Computed values

When Sc5Ge4 in Pnma is calculated with r²SCAN, the root-mean-square displacement of scandium atoms along a at 298 K is 0.089 Å, the b-axis RMS displacement of Sc at 298 K is 0.084 Å, the 298 K rms displacement ⟨u_c²⟩^(1/2) of scandium atoms is 0.083 Å, the root-mean-square displacement of germanium atoms along a at 298 K is 0.086 Å, the b-axis RMS displacement of Ge at 298 K is 0.080 Å and the 298 K rms displacement ⟨u_c²⟩^(1/2) of germanium atoms is 0.083 Å. We ran r²SCAN on Cu3VTe2Se2 in Cmm2 and found that its root-mean-square displacement of tellurium atoms along a at 298 K is 0.096 Å, its b-axis RMS displacement of Te at 298 K is 0.108 Å, its 298 K rms displacement ⟨u_c²⟩^(1/2) of tellurium atoms is 0.105 Å, its root-mean-square displacement of selenium atoms along a at 298 K is 0.105 Å, its b-axis RMS displacement of Se at 298 K is 0.099 Å and its 298 K rms displacement ⟨u_c²⟩^(1/2) of selenium atoms is 0.103 Å. When Zn7Ta6 in R-3m is calculated with r²SCAN, the 298 K rms displacement ⟨u_c²⟩^(1/2) of tantalum atoms is 0.057 Å, the root-mean-square displacement of tantalum perpendicular to the c axis at 298 K is 0.059 Å, the 298 K rms displacement ⟨u_c²⟩^(1/2) of zinc atoms is 0.073 Å and the root-mean-square displacement of zinc perpendicular to the c axis at 298 K is 0.067 Å. We ran r2SCAN+U on VMgO3 in Cmcm and found that its root-mean-square displacement of oxygen atoms along a at 298 K is 0.104 Å, its b-axis RMS displacement of O at 298 K is 0.101 Å and its 298 K rms displacement ⟨u_c²⟩^(1/2) of oxygen atoms is 0.104 Å.